Crystal, Space group, Case, Functional, Result
Zr4HfMoN6, "C2/m, no. 12", -, PBEsol+DMFT, electronic heat capacity coefficient γ 11.39 mJ/(mol K²)
Co3FeSe4, "Cm, no. 8", -, r²SCAN, energy above hull 39 meV/atom; cohesive energy 3.92 eV/atom; states at Fermi level 0.09 per eV per atom; unenhanced Sommerfeld coefficient 1.76 mJ/(mol K²); density 5.41 g/cm³
Er5Ni2In4, "Pbam, no. 55", -, r²SCAN, energy above hull 0.0 meV/atom; states at Fermi level 0.57 per eV per atom; unenhanced Sommerfeld coefficient 14.9 mJ/(mol K²); density 9.50 g/cm³
ScPd6Cu, "Fm-3m, no. 225", -, r²SCAN, energy above hull 55 meV/atom; cohesive energy 4.50 eV/atom; states at Fermi level 0.81 per eV per atom; unenhanced Sommerfeld coefficient 15.20 mJ/(mol K²); density 10.36 g/cm³
monoclinic LaS2, -, -, r²SCAN, isochoric heat capacity (50 K) 19.2 J/(mol K); isochoric heat capacity (100 K) 43.8 J/(mol K); isochoric heat capacity (200 K) 63.6 J/(mol K); isochoric heat capacity (298 K) 69.3 J/(mol K); isochoric heat capacity (600 K) 73.2 J/(mol K); isochoric heat capacity (1000 K) 74.4 J/(mol K)
Y4ZrSb5, "I4/mmm, no. 139", -, r2SCAN+rVV10, energy above hull 40 meV/atom; cohesive energy 4.98 eV/atom; states at Fermi level 0.25 per eV per atom; unenhanced Sommerfeld coefficient 5.9 mJ/(mol K²); density 6.17 g/cm³; formation energy with spin-orbit coupling -1.253 eV/atom
Fe3Rh2Pd, P4/mmm, -, r²SCAN, energy above hull 54 meV/atom; cohesive energy 4.99 eV/atom; states at Fermi level 0.65 per eV per atom; unenhanced Sommerfeld coefficient 9.24 mJ/(mol K²); density 9.75 g/cm³
K2PuHfSe4, P2/m, -, r2SCAN+rVV10, energy above hull 30 meV/atom; cohesive energy 4.53 eV/atom; states at Fermi level 0.51 per eV per atom; unenhanced Sommerfeld coefficient 9.68 mJ/(mol K²); density 6.17 g/cm³; formation energy with spin-orbit coupling -1.632 eV/atom
Nb2Ru5GaSi2, "P4/mbm, no. 127", -, r²SCAN, energy above hull 84 meV/atom; cohesive energy 6.17 eV/atom; states at Fermi level 0.29 per eV per atom; unenhanced Sommerfeld coefficient 6.9 mJ/(mol K²); density 9.47 g/cm³
Lu5Ga3O, I4/mcm, -, r²SCAN, energy above hull 0.0 meV/atom; cohesive energy 4.90 eV/atom; states at Fermi level 0.13 per eV per atom; unenhanced Sommerfeld coefficient 2.79 mJ/(mol K²); density 9.55 g/cm³
La2PdZnAs2O2, "P-4m2, no. 115", +1.6% uniaxial strain along [100], PBEsol+DMFT, electronic heat capacity coefficient γ 9.712 mJ/(mol K²)
MgZrPd6, "P4/mmm, no. 123", -, r²SCAN, energy above hull 0.0 meV/atom; cohesive energy 4.69 eV/atom; states at Fermi level 0.64 per eV per atom; unenhanced Sommerfeld coefficient 12.16 mJ/(mol K²); density 10.02 g/cm³